Calculated properties

compound & space group & system & method & result \\
\hline
Ge$_{3}$Sr$_{2}$ & Cmcm & - & r²SCAN & spin polarization of the current (negative for minority spin) 0.00 %; lowest plasma frequency ω$_{p}$ along any direction 1.95 eV; intraband plasma frequency maximised over crystal directions 4.44 eV; ρ × λ 25.3 10⁻¹⁶ Ω m²; ρ$_{0λ}$ along the optimal transport axis 14.6 10⁻¹⁶ Ω m²; resistivity–mean free path product along the least favorable axis 56.3 10⁻¹⁶ Ω m² \\
FeSe2 & Pa-3 & Se vacancy, in the growth that favours it most & r²SCAN with HSE06 band edges & defect formation energy at the valence band maximum (q = +1) 1.65 eV; defect formation energy at the valence band maximum (q = 0) 3.19 eV; defect formation energy at the valence band maximum (q = -1) 4.88 eV \\